Computed values

r²SCAN predicts that La2IrZn7 (P-4m2) has a reflectivity for light of wavelength 450 nm of 56 %, a reflectivity for light of wavelength 550 nm of 58 %, a reflectivity for light of wavelength 633 nm of 62 % and a reflectivity for light of wavelength 650 nm of 63 %. r²SCAN predicts that hexagonal Ti-Rh-Pt compound TiRhPt (P63/mmc) has a reflectivity for light of wavelength 450 nm of 57 %, a reflectivity for light of wavelength 550 nm of 58 %, a reflectivity for light of wavelength 633 nm of 58 % and a reflectivity for light of wavelength 650 nm of 58 %. r²SCAN gives SrAuSn (C2/m) a reflectivity for light of wavelength 450 nm of 51 %, a reflectivity for light of wavelength 550 nm of 54 %, a reflectivity for light of wavelength 633 nm of 51 % and a reflectivity for light of wavelength 650 nm of 51 %. r²SCAN gives HfRu3Al2 (P4/mmm) a reflectivity for light of wavelength 450 nm of 42 %, a reflectivity for light of wavelength 550 nm of 39 %, a reflectivity for light of wavelength 633 nm of 37 % and a reflectivity for light of wavelength 650 nm of 36 %. r²SCAN gives orthorhombic Y5Ge4 (yttrium germanide) (Cmce) a reflectivity for light of wavelength 450 nm of 39 %, a reflectivity for light of wavelength 550 nm of 43 %, a reflectivity for light of wavelength 633 nm of 44 % and a reflectivity for light of wavelength 650 nm of 44 %. r²SCAN predicts that trigonal Rb3LiTl2F9 (rubidium lithium thallium fluoride) (P-3m1) has a reflectivity for light of wavelength 450 nm of 3 %, a reflectivity for light of wavelength 550 nm of 5 %, a reflectivity for light of wavelength 633 nm of 9 % and a reflectivity for light of wavelength 650 nm of 9 %. r²SCAN predicts that orthorhombic Pd-Ag-Bi compound Pd6Ag5Bi (Cmmm) has a reflectivity for light of wavelength 450 nm of 55 %, a reflectivity for light of wavelength 550 nm of 61 %, a reflectivity for light of wavelength 633 nm of 61 % and a reflectivity for light of wavelength 650 nm of 62 %. r²SCAN gives tetragonal Hf-Pt-Ag compound HfPt2Ag (I4/mmm) a reflectivity for light of wavelength 450 nm of 53 %, a reflectivity for light of wavelength 550 nm of 51 %, a reflectivity for light of wavelength 633 nm of 52 % and a reflectivity for light of wavelength 650 nm of 53 %. r²SCAN gives tetragonal Sc-Mg-Ti compound Sc5Mg4Ti (P4/mmm) a reflectivity for light of wavelength 450 nm of 53 %, a reflectivity for light of wavelength 550 nm of 54 %, a reflectivity for light of wavelength 633 nm of 58 % and a reflectivity for light of wavelength 650 nm of 58 %. r²SCAN gives monoclinic Pd8ZnSi2 (palladium zinc silicide) (C2/m) a reflectivity for light of wavelength 450 nm of 52 %, a reflectivity for light of wavelength 550 nm of 55 %, a reflectivity for light of wavelength 633 nm of 56 % and a reflectivity for light of wavelength 650 nm of 56 %. r²SCAN predicts that monoclinic Sc-Au compound ScAu (P21/m) has a reflectivity for light of wavelength 450 nm of 38 %, a reflectivity for light of wavelength 550 nm of 53 %, a reflectivity for light of wavelength 633 nm of 61 % and a reflectivity for light of wavelength 650 nm of 62 %. r²SCAN gives ScZr12Al3 (P4/mmm) a reflectivity for light of wavelength 450 nm of 55 %, a reflectivity for light of wavelength 550 nm of 58 %, a reflectivity for light of wavelength 633 nm of 59 % and a reflectivity for light of wavelength 650 nm of 59 %. r²SCAN gives Ti2Pt3Zn2 (R-3m) a reflectivity for light of wavelength 450 nm of 46 %, a reflectivity for light of wavelength 550 nm of 45 %, a reflectivity for light of wavelength 633 nm of 51 % and a reflectivity for light of wavelength 650 nm of 52 %. r²SCAN predicts that tetragonal Y-Mg-Ni compound Y2MgNi (P4/mmm) has a reflectivity for light of wavelength 450 nm of 50 %, a reflectivity for light of wavelength 550 nm of 53 %, a reflectivity for light of wavelength 633 nm of 50 % and a reflectivity for light of wavelength 650 nm of 51 %. r²SCAN gives trigonal EuZn2P2 (europium zinc phosphide) (P-3m1) a reflectivity for light of wavelength 450 nm of 39 %, a reflectivity for light of wavelength 550 nm of 37 %, a reflectivity for light of wavelength 633 nm of 33 % and a reflectivity for light of wavelength 650 nm of 33 %. r²SCAN gives orthorhombic Ni-Au-Zn compound Ni5AuZn6 (Cmmm) a reflectivity for light of wavelength 450 nm of 42 %, a reflectivity for light of wavelength 550 nm of 54 %, a reflectivity for light of wavelength 633 nm of 60 % and a reflectivity for light of wavelength 650 nm of 61 %. r²SCAN gives tetragonal MgNi5P (magnesium nickel phosphide) (P4/mmm) a reflectivity for light of wavelength 450 nm of 56 %, a reflectivity for light of wavelength 550 nm of 60 %, a reflectivity for light of wavelength 633 nm of 65 % and a reflectivity for light of wavelength 650 nm of 65 %. r²SCAN gives orthorhombic Sc2Ni3Si5 (scandium nickel silicide) (Ibam) a reflectivity for light of wavelength 450 nm of 49 %, a reflectivity for light of wavelength 550 nm of 49 %, a reflectivity for light of wavelength 633 nm of 51 % and a reflectivity for light of wavelength 650 nm of 52 %. r²SCAN gives hexagonal Sc-Ru-Rh-Sn compound Sc3Ru2RhSn3 (P-62m) a reflectivity for light of wavelength 450 nm of 51 %, a reflectivity for light of wavelength 550 nm of 45 %, a reflectivity for light of wavelength 633 nm of 47 % and a reflectivity for light of wavelength 650 nm of 45 %. r²SCAN gives orthorhombic Zr4N (zirconium nitride) (Cmce) a reflectivity for light of wavelength 450 nm of 51 %, a reflectivity for light of wavelength 550 nm of 54 %, a reflectivity for light of wavelength 633 nm of 54 % and a reflectivity for light of wavelength 650 nm of 54 %. r²SCAN predicts that orthorhombic La-Ni-Zn compound La6NiZn5 (Immm) has a reflectivity for light of wavelength 450 nm of 62 %, a reflectivity for light of wavelength 550 nm of 61 %, a reflectivity for light of wavelength 633 nm of 58 % and a reflectivity for light of wavelength 650 nm of 57 %. r²SCAN predicts that YIrBN (P4/nmm) has a reflectivity for light of wavelength 450 nm of 32 %, a reflectivity for light of wavelength 550 nm of 37 %, a reflectivity for light of wavelength 633 nm of 42 % and a reflectivity for light of wavelength 650 nm of 43 %. r²SCAN predicts that monoclinic Pd-Ag-Ga compound Pd2AgGa8 (C2/m) has a reflectivity for light of wavelength 450 nm of 73 %, a reflectivity for light of wavelength 550 nm of 72 %, a reflectivity for light of wavelength 633 nm of 73 % and a reflectivity for light of wavelength 650 nm of 73 %. r²SCAN gives rhombohedral ScMgB (scandium magnesium boride) (R-3m) a reflectivity for light of wavelength 450 nm of 55 %, a reflectivity for light of wavelength 550 nm of 63 %, a reflectivity for light of wavelength 633 nm of 61 % and a reflectivity for light of wavelength 650 nm of 61 %. r²SCAN predicts that tetragonal La-Ag-Sn compound La5AgSn2 (I4/mmm) has a reflectivity for light of wavelength 450 nm of 48 %, a reflectivity for light of wavelength 550 nm of 61 %, a reflectivity for light of wavelength 633 nm of 60 % and a reflectivity for light of wavelength 650 nm of 60 %. r²SCAN predicts that rhombohedral Ba-Sc-Pt compound BaSc2Pt9 (R-3m) has a reflectivity for light of wavelength 450 nm of 60 %, a reflectivity for light of wavelength 550 nm of 62 %, a reflectivity for light of wavelength 633 nm of 66 % and a reflectivity for light of wavelength 650 nm of 66 %. r²SCAN gives tetragonal Pd5AlSb (palladium aluminum antimonide) (P4/mmm) a reflectivity for light of wavelength 450 nm of 53 %, a reflectivity for light of wavelength 550 nm of 56 %, a reflectivity for light of wavelength 633 nm of 62 % and a reflectivity for light of wavelength 650 nm of 63 %. r²SCAN predicts that tetragonal La-Zn-Al compound La4ZnAl3 (P4/mmm) has a reflectivity for light of wavelength 450 nm of 68 %, a reflectivity for light of wavelength 550 nm of 60 %, a reflectivity for light of wavelength 633 nm of 58 % and a reflectivity for light of wavelength 650 nm of 59 %. r²SCAN predicts that trigonal YScCu2Ge2 (yttrium scandium copper germanide) (P-3m1) has a reflectivity for light of wavelength 450 nm of 39 %, a reflectivity for light of wavelength 550 nm of 48 %, a reflectivity for light of wavelength 633 nm of 55 % and a reflectivity for light of wavelength 650 nm of 57 %. r²SCAN predicts that monoclinic Mg-Zn compound Mg5Zn2 (C2/c) has a reflectivity for light of wavelength 450 nm of 84 %, a reflectivity for light of wavelength 550 nm of 84 %, a reflectivity for light of wavelength 633 nm of 83 % and a reflectivity for light of wavelength 650 nm of 83 %. r²SCAN predicts that hexagonal ordered ZrAs0.5P0.5 (P63/mmc) has a reflectivity for light of wavelength 450 nm of 43 %, a reflectivity for light of wavelength 550 nm of 48 %, a reflectivity for light of wavelength 633 nm of 48 % and a reflectivity for light of wavelength 650 nm of 49 %. r²SCAN gives V4GaAsN2 (P-6m2) a reflectivity for light of wavelength 450 nm of 49 %, a reflectivity for light of wavelength 550 nm of 56 %, a reflectivity for light of wavelength 633 nm of 53 % and a reflectivity for light of wavelength 650 nm of 54 %.